Simulation summary

La4BiTe3 [I4/mmm, #139] by r²SCAN+rVV10 => energy above the hull (EAH) 0.0 meV/atom, E_coh 5.09 eV per atom, electronic density of states at the Fermi level N(EF) 0.57 per eV per atom, band value of the electronic specific heat coefficient 10.80 mJ/(mol K²), density 6.93 g/cc, E_form (SOC) -1.711 eV per atom
Fe6GaAl [Cmmm, #65] by r²SCAN, harmonic => r2SCAN phonon entropy Sph(298 K) 209.6 J/(mol K), r2SCAN maximum zone-center phonon frequency without the nonanalytic correction 365 cm^-1, r²SCAN minimum phonon frequency (negative if imaginary, otherwise set to 0) 0 cm^-1, r2SCAN wavenumber of the lowest Γ-point optical phonon (negative when imaginary) 53 cm^-1, average phonon frequency (r2SCAN) 221 cm^-1, vibrational zero-point energy at the r²SCAN level 41.1 meV/atom
Zr4FePt [P4/mcc] by r²SCAN => energy above the hull (EAH) 68 meV/atom, E_coh 5.92 eV per atom, electronic density of states at the Fermi level N(EF) 1.27 per eV per atom, band value of the electronic specific heat coefficient 17.88 mJ/(mol K²), density 8.63 g/cc, E_form (SOC) -0.404 eV per atom
NbGaSi [Cmcm, #63] by r²SCAN, harmonic => high-to-low edge ratio of the lowest-lying vibrational band gap at the r2SCAN level (1 if no gap opens) 1, vibrational zero-point energy at the r²SCAN level 42.9 meV/atom, r2SCAN phonon entropy Sph(298 K) 77.4 J/(mol K)
BaZnAsF [P4/nmm, #129] by PET-OMAD-S (machine-learned potential) => min. optical phonon freq. at Γ (imag. as negative) 68.45 cm^-1, average linear CTE at 300 K 18.37 ppm/°C, macroscopic Grüneisen parameter at 300 K 1.489, Cp at 300 K 97.48 J/(mol K), third-law entropy at 298.15 K 148.88 J/(mol K)
LaVN2 [P4/mmm, #123] by PBEsol+DMFT => linear specific heat coefficient γ 1.996 mJ/(mol K²)
HfTi2Pt4Sb4 [I-42m, #121] by r²SCAN => vibrational entropy S_vib at T = 50 K 44 J/(mol K), vibrational entropy S_vib at T = 100 K 140 J/(mol K), vibrational entropy S_vib at T = 200 K 292 J/(mol K), vibrational entropy S_vib at T = 298 K 393 J/(mol K), vibrational entropy S_vib at T = 600 K 580 J/(mol K), vibrational entropy S_vib at T = 1000 K 718 J/(mol K)
Sc4PtCu3 [P4/mmm, #123] by r²SCAN => energy above the hull (EAH) 7 meV/atom, E_coh 4.74 eV per atom, electronic density of states at the Fermi level N(EF) 0.66 per eV per atom, band value of the electronic specific heat coefficient 12.40 mJ/(mol K²), density 6.85 g/cc, E_form (SOC) -0.551 eV per atom
Y4SbAs2 [Cmcm] by r²SCAN+rVV10 => energy above the hull (EAH) 41 meV/atom, E_coh 5.19 eV per atom, electronic density of states at the Fermi level N(EF) 0.55 per eV per atom, band value of the electronic specific heat coefficient 9.10 mJ/(mol K²), density 5.51 g/cc, E_form (SOC) -1.432 eV per atom
Co2PtCu [P4mm, #99], in the unit cell of Co2NiCu by PBEsol+DMFT => linear specific heat coefficient γ 34.388 mJ/(mol K²)
MoP [P-6m2] by r²SCAN => average linear CTE at 300 K 5.450 ppm/°C, macroscopic Grüneisen parameter at 300 K 1.504, Cp at 300 K 42.96 J/(mol K), third-law entropy at 298.15 K 41.38 J/(mol K)
amorphous Si35Al5.2O23.3N36.4 by r²SCAN+rVV10 (remark: a learned potential made the glass) => S_vib at T = 300 K 1.34 k_B per atom, vibrational zero-point energy 108 meV/atom
Ta2AuAl [I4/mmm, #139] by r²SCAN => energy above the hull (EAH) 37 meV/atom, E_coh 5.99 eV per atom, electronic density of states at the Fermi level N(EF) 0.46 per eV per atom, band value of the electronic specific heat coefficient 4.32 mJ/(mol K²), density 14.51 g/cc, E_form (SOC) -0.285 eV per atom
KFeUS3 [Cmcm, #63] by r²SCAN => energy above the hull (EAH) 0.0 meV/atom, E_coh 4.76 eV per atom, electronic density of states at the Fermi level N(EF) 0.33 per eV per atom, band value of the electronic specific heat coefficient 4.68 mJ/(mol K²), density 4.93 g/cc, E_form (SOC) -1.442 eV per atom
Ca2Co2Ir3B4 [Fmmm] by r²SCAN => energy above the hull (EAH) 98 meV/atom, E_coh 5.94 eV per atom, electronic density of states at the Fermi level N(EF) 0.44 per eV per atom, band value of the electronic specific heat coefficient 11.6 mJ/(mol K²), density 9.65 g/cc, E_form (SOC) -0.503 eV per atom
Y8NSe4S3 [R-3m, #166] by r²SCAN => energy above the hull (EAH) 28 meV/atom, E_coh 5.63 eV per atom, electronic density of states at the Fermi level N(EF) 0.37 per eV per atom, band value of the electronic specific heat coefficient 13.9 mJ/(mol K²), density 5.43 g/cc
In2BiSb [I-42d, #122] by r²SCAN+rVV10 => vibrational entropy S_vib at T = 50 K 42.8 J/(mol K), vibrational entropy S_vib at T = 100 K 88.8 J/(mol K), vibrational entropy S_vib at T = 200 K 150.0 J/(mol K), vibrational entropy S_vib at T = 298 K 188.0 J/(mol K), vibrational entropy S_vib at T = 600 K 256.8 J/(mol K), vibrational entropy S_vib at T = 1000 K 307.6 J/(mol K)
CaVOS2 [C2/m, #12] by r²SCAN => vibrational entropy S_vib at T = 50 K 8.0 J/(mol K), vibrational entropy S_vib at T = 100 K 33.0 J/(mol K), vibrational entropy S_vib at T = 200 K 86.0 J/(mol K), vibrational entropy S_vib at T = 298 K 127.0 J/(mol K), vibrational entropy S_vib at T = 600 K 207.5 J/(mol K), vibrational entropy S_vib at T = 1000 K 270.0 J/(mol K)
NiSb2 with 2 of 8 Ni atoms replaced by Cu and 3 of 16 Sb atoms by Sn by r²SCAN => relative formation volume ΔVf/V_elements -10.9 %, formation energy (E_form) -0.130 eV/atom, energy relative to competing phases 0.029 eV/atom
HgBeTe2 [Cm, #8] by r²SCAN+rVV10 => constant-volume heat capacity at 50 K 42.8 J/(mol K), constant-volume heat capacity at 100 K 65.6 J/(mol K), constant-volume heat capacity at 200 K 84.0 J/(mol K), constant-volume heat capacity at 298 K 91.2 J/(mol K), constant-volume heat capacity at 600 K 97.6 J/(mol K), constant-volume heat capacity at 1000 K 98.8 J/(mol K)
Zr2V3Si4 [P21/c] by r²SCAN => energy above the hull (EAH) 0.0 meV/atom, E_coh 5.73 eV per atom, electronic density of states at the Fermi level N(EF) 0.47 per eV per atom, band value of the electronic specific heat coefficient 9.99 mJ/(mol K²), density 5.55 g/cc
ScHfIrCu [F-43m, #216] by r²SCAN => energy above the hull (EAH) 19 meV/atom, E_coh 6.03 eV per atom, electronic density of states at the Fermi level N(EF) 0.64 per eV per atom, band value of the electronic specific heat coefficient 6.04 mJ/(mol K²), density 11.74 g/cc, E_form (SOC) -0.686 eV per atom
In4I4Br [C2/m, #12] by r²SCAN+rVV10 => energy above the hull (EAH) 108 meV/atom, E_coh 2.48 eV per atom, electronic density of states at the Fermi level N(EF) 0.48 per eV per atom, band value of the electronic specific heat coefficient 10.08 mJ/(mol K²), density 5.00 g/cc, E_form (SOC) -0.482 eV per atom
MnPtZn2 [Pmmn, #59] by r²SCAN => energy above the hull (EAH) 0.0 meV/atom, E_coh 3.46 eV per atom, electronic density of states at the Fermi level N(EF) 0.28 per eV per atom, band value of the electronic specific heat coefficient 2.64 mJ/(mol K²), density 11.14 g/cc, E_form (SOC) -0.481 eV per atom
AuSn [Pnma, #62] by r²SCAN => vibrational entropy S_vib at T = 50 K 23.6 J/(mol K), vibrational entropy S_vib at T = 100 K 50.6 J/(mol K), vibrational entropy S_vib at T = 200 K 82.8 J/(mol K), vibrational entropy S_vib at T = 298 K 102.4 J/(mol K), vibrational entropy S_vib at T = 600 K 137.0 J/(mol K), vibrational entropy S_vib at T = 1000 K 162.4 J/(mol K); vs expt.: AuSn (P63/mmc): standard entropy = 93.7 J/(mol K) (298 K)
Au5Ga2Ge2 [C2/m, #12] by r²SCAN => energy above the hull (EAH) 85 meV/atom, E_coh 3.41 eV per atom, electronic density of states at the Fermi level N(EF) 0.37 per eV per atom, band value of the electronic specific heat coefficient 7.74 mJ/(mol K²), density 11.9 g/cc, E_form (SOC) -0.032 eV per atom
Y3FeMg5 [P-62m, #189] by PBEsol+DMFT (remark: not the ground state) => linear specific heat coefficient γ 103.32 mJ/(mol K²)
TiMoN2 [P4/mmm, #123] by r²SCAN => energy above the hull (EAH) 195 meV/atom, E_coh 6.02 eV per atom, electronic density of states at the Fermi level N(EF) 0.47 per eV per atom, band value of the electronic specific heat coefficient 4.44 mJ/(mol K²), density 7.23 g/cc
Zr3Au2Al7 [R-3m, #166] by r²SCAN => energy above the hull (EAH) 81 meV/atom, E_coh 4.63 eV per atom, electronic density of states at the Fermi level N(EF) 0.31 per eV per atom, band value of the electronic specific heat coefficient 8.6 mJ/(mol K²), density 6.81 g/cc, E_form (SOC) -0.553 eV per atom
TiNiGe [Pnma] by r²SCAN => min. optical phonon freq. at Γ (imag. as negative) 112.3 cm^-1, average linear CTE at 300 K 9.249 ppm/°C, macroscopic Grüneisen parameter at 300 K 1.724, Cp at 300 K 69.09 J/(mol K), third-law entropy at 298.15 K 80.31 J/(mol K)
Pd2PtZn [P4/mmm, #123] by r²SCAN => energy above the hull (EAH) 44 meV/atom, E_coh 4.17 eV per atom, electronic density of states at the Fermi level N(EF) 1.01 per eV per atom, band value of the electronic specific heat coefficient 9.56 mJ/(mol K²), density 13.46 g/cc, E_form (SOC) -0.326 eV per atom
Fe2Sb3 [R-3c, #167], -1.5% biaxial strain parallel to (0001) by PBEsol+DMFT => linear specific heat coefficient γ 17.300 mJ/(mol K²)